When trigonal Se (ε_biax = +0.8% in the (0001) plane) is calculated with PBEsol+D3, the lowest zone-centre optic mode frequency (negative when imaginary) is 135.6 1/cm. When Li2TcN3 [Cmc21] is calculated with r2SCAN meta-GGA, the computed VBM–CBM gap is 1.73 eV. When NaCuF3 [C2/c] is calculated with r2SCAN meta-GGA, the net magnetization is 0.00 μB/atom. We ran PET-MAD-S 1.6 (machine-learned potential) on VW2Ge2Si4 [Fmmm] and found that its lowest zone-centre optic mode frequency (negative when imaginary) is 132.6 1/cm. We ran r²SCAN+rVV10 on Pb2(BO3)(IO3) [P3] and found that its atomic volume is 17.8 Å³/atom. When Ti2TaAl5 [P4/mmm] is calculated with r2SCAN meta-GGA, the lowest zone-centre optic mode frequency (negative when imaginary) is 110.7 1/cm. We ran revTPSS on Ta2W3N5 [Cm] and found that its computed VBM–CBM gap is 0.00 eV. When AgPb2SbSe4 [Cmmm] is calculated with r²SCAN+rVV10, the atomic volume is 26.4 Å³/atom.